[r²SCAN] NdP3O9 (C2221), (110)-oriented surface, terminated by NdO over 2 O: surface energy = 0.64 J m-2
[r²SCAN] La3Pt2Si3 (Cmcm), (130)-oriented surface: surface energy = 1.01 J m-2
[PET-OMat-S+D3(BJ) (machine-learned potential)] ordered In0.8Ga0.2P0.8Sb0.2 (Imm2), (010)-oriented surface, thickness t = 6.3 Å: surface energy = 0.75 J m-2
[r²SCAN+rVV10] michenerite (BiPdTe), (110)-oriented surface, terminated by a half-occupied layer of Te over BiPd2Te: surface energy = 0.86 J m-2
[r²SCAN+SOC] Cs2Al2P2S (C2/m), (010)-oriented surface, thickness t = 5.9 Å: surface energy = 0.49 J m-2
[r²SCAN] HgZnGeS4 (I-4), (103)-oriented surface (remark: may be polar): surface energy = 0.47 J m-2
[r²SCAN+rVV10] SrAg2Se2 (P-3m1), (10-12)-oriented surface: surface energy = 0.54 J m-2
[r²SCAN] AgCu2PS4 (I-42m), (101)-oriented surface, terminated by a half-occupied layer of Ag over S: surface energy = 0.39 J m-2
[r²SCAN] MgIn5S8 (R-3m), (11-23)-oriented surface: surface energy = 0.33 J m-2
[r²SCAN+rVV10] SrMnS2 (Pnma), (001)-oriented surface: surface energy = 0.82 J m-2
[r²SCAN] PrCuGe2 (Cmcm), (131)-oriented surface, terminated by Cu over Ge: surface energy = 0.88 J m-2
[PBEsol] SrRhSn (P4/nmm), (100) surface, 11.2 Å film: surface energy = 0.78 J m-2
[r²SCAN] Sr4GeN4 (P21/c), (001)-oriented surface: surface energy = 0.76 J m-2
[PET-MAD-S 1.6 (machine-learned potential)] Nb5S4 (I4/m), (101)-oriented surface, thickness t = 6.2 Å: surface energy = 1.46 J m-2
[r²SCAN] B3O2F5 (Cc), (021)-oriented surface: surface energy = 0.13 J m-2